Calculated properties

formula  case  functional  complex binding energy (Zn<sub>Ga</sub><sup>-1</sup> + H<sub>i</sub><sup>+1</sup> ⇌ (Zn<sub>Ga</sub>-H<sub>i</sub>)<sup>0</sup>, positive if bound) [eV]  complex binding energy (Zn<sub>Ga</sub><sup>-1</sup> + H<sub>i</sub><sup>-1</sup> ⇌ (Zn<sub>Ga</sub>-H<sub>i</sub>)<sup>-2</sup>, positive if bound) [eV]
GaP (gallium phosphide)  Zn<sub>Ga</sub>-H<sub>i</sub> associate  r²SCAN  0.90  -0.40